Simulation summary

the PbSn0.75Zr0.25O3/BaZrO3 heterojunction on BaSn0.75Ti0.25O3(001) was studied in a dielectric-dependent hybrid+SOC, where its valence band step from BaZrO3 to PbSn0.75Zr0.25O3 equals 0.803 eV, its calculated bandgap of PbSn0.75Zr0.25O3 equals 3.689 eV and its calculated bandgap of BaZrO3 equals 5.294 eV.
Within a dielectric-dependent hybrid+SOC, the β-Ga0.75Al1.25O3/β-In0.5Al1.5O3 heterojunction on β-Ga2O3(010) (remark: this method failed a lab check: barrier for holes) is found to have a valence band step from β-In0.5Al1.5O3 to β-Ga0.75Al1.25O3 of 0.180 eV.